Computed values

## KOsF6 (R-3)
r²SCAN results
potassium 3p occupation number per atom: 6.0
occupied K 3p band center relative to the valence band maximum: -11.00 eV
osmium 5d occupation number per atom: 5.0
occupied Os 5d band center relative to the valence band maximum: -4.27 eV
fluorine 2p occupation number per atom: 5.5
occupied F 2p band center relative to the valence band maximum: -3.86 eV

## CaAu2ZnAl (I-4m2)
r²SCAN results
gold 5d occupation number per atom: 9.7
occupied Au 5d band center relative to the Fermi level: -5.26 eV
zinc 3d occupation number per atom: 10
occupied Zn 3d band center relative to the Fermi level: -7.67 eV
aluminum 3p occupation number per atom: 2.7
occupied Al 3p band center relative to the Fermi level: -3.52 eV